| Formula | Symmetry | Case | Functional | Remark | Result |
|---|---|---|---|---|---|
| IrMnS3 | R-3 | - | r2SCAN | without LO-TO splitting | maximum zone-center phonon frequency (no LO-TO splitting) 383 cm⁻¹ |
| Cd2ZnTi | P4/mmm | in the TiZnIn2 lattice | r2SCAN | doubtful | Poisson's ratio (Voigt–Reuss–Hill average) 0.300; polycrystalline longitudinal sound velocity 3.955 km s⁻¹; S-wave velocity of the polycrystalline material 2.112 km s⁻¹; elastic-constant Debye temperature TD 265.4 K |
| CaCuGe | P-6m2 | - | r2SCAN | - | spin polarization of the current (negative for minority spin) 0.00 %; minimum plasma frequency over all directions 4.42 eV; ħω_p (largest principal component) 6.53 eV; product of bulk resistivity and electron mean free path 14.9 10⁻¹⁶ Ω m²; product of bulk resistivity and mean free path along the most favourable axis 10.2 10⁻¹⁶ Ω m²; resistivity times electron mean free path along the axis where the product is largest 19.4 10⁻¹⁶ Ω m² |
| PdCrSe4 | P2/m | spins alternating (100) planes | HSE06 | - | maximum local spin moment 3.089 μ_B |